DFT results

Ba1 Bi4 Cl2 O6 in I4/mmm by r2SCAN+rVV10 → reflectance at 450 nm 20 %, reflectance at 550 nm 19 %, reflectance at 633 nm 19 %, reflectance at 650 nm 19 %